Simulation summary

hafnium titanium germanide (HfTiGe) (I4/mmm) by DFT-PBEsol => E_f -0.7 eV/atom